First-principles data

Q: What does Stillinger-Weber (force field) give for Zn2CdHgS4 (space group P-42m)?
A: The volume of the conventional unit cell is 177.9 Å³ and the number of formula units Z is 1.